{"compound": "Y₆Al₂SiS₁₄", "space_group": "P3", "method": "r²SCAN", "mean electron mass [electron masses]": 1.60}
{"compound": "V₃PtB₄", "space_group": "Pmmm", "method": "GGA-PBEsol", "lowest optical phonon at the zone centre (negative if imaginary) [cm⁻¹]": 113.0}
{"compound": "PtTe", "space_group": "R-3m", "method": "r2SCAN+D4", "exfoliation energy [meV/Å²]": 37.47}
{"compound": "Tm2Rh3Ge5", "space_group": "C2/c", "method": "r²SCAN", "bulk modulus [GPa]": 140}
{"compound": "Sc₄SnC₂S", "space_group": "P-6m2", "method": "r²SCAN", "bulk modulus [GPa]": 113}
{"compound": "SrCa₄MgO₆", "space_group": "C2/m", "method": "MS-PBEl", "onset of strong absorption (10 per μm) [eV]": 4.808, "reflectance at 589 nm [%]": 9.937, "refractive index at 589 nm": 1.921, "extinction coefficient at 589 nm": 0.000, "refractive index at 193 nm": 2.190, "extinction coefficient at 193 nm": 0.666}
{"compound": "C16H12CuN4O4", "space_group": "C2/c", "method": "r2SCAN+rVV10", "mean electron mass [electron masses]": 14.00}
{"compound": "Ta₂MoCB₂", "space_group": "Pm", "method": "HSE", "remark": "doubtful: it includes the strain energy of another functional's geometry", "energy of formation [eV per atom]": -0.35}
{"compound": "Cd4ZnSTe4", "space_group": "Cm", "system": "Bi substituting for Te (site 2 of 4), 1 in 12", "method": "r²SCAN", "lattice constant a [Å]": 7.748, "lattice constant b [Å]": 4.473, "lattice constant c [Å]": 18.63, "mean distance from the doped site to its 4 nearest neighbours [Å]": 2.750, "change in volume per atom [%]": 0.513}
{"compound": "RbBiOsO₆", "space_group": "P312", "method": "r2SCAN shifted to the HSE06 gap", "refractive index at long wavelengths": 3.24, "electronic permittivity": 10.5, "birefringence at long wavelengths": 1.537, "birefringence at 589 nm": 1.930, "onset of direct absorption at 1 per μm [eV]": 1.36, "calculated onset above band gap [eV]": 0.15}
{"compound": "Ti₂NbGe₆", "space_group": "C222", "method": "r²SCAN", "electrons per atom (filled shells, Ge 4p)": 2.7, "band centre from the Fermi level (filled shells, Ge 4p) [eV]": -3.67}
{"compound": "TiRhSi", "space_group": "P-62m", "method": "r²SCAN", "remark": "metallic, and in good metals electrons carry most of the heat", "bulk over shear modulus": 2.08, "longitudinal sound speed [km/s]": 6.98, "transverse sound speed [km/s]": 3.78, "mean sound speed [km/s]": 4.22, "Debye temperature [K]": 517, "minimum lattice thermal conductivity [W/(m K)]": 1.4}
{"compound": "zincblende GaN", "method": "GLLB-SC", "calculated band gap [eV]": 2.95, "lab value": "band gap = 3.28 eV (zincblende)"}
{"compound": "Ba₃In₂O₆", "space_group": "I4/mmm", "method": "r²SCAN", "remark": "without LO-TO splitting", "top optical phonon [cm⁻¹]": 567}
{"compound": "SnGeSi₄C₄", "space_group": "Cm", "system": "12 GPa", "method": "r²SCAN", "longest distance from Si to its first shell of neighbours [Å]": 1.907, "change in volume [%]": -6.190}
{"compound": "Sr2MgAl", "space_group": "P4mm", "method": "GGA-PBEsol", "mean Fermi velocity [10⁵ m/s]": 3.656}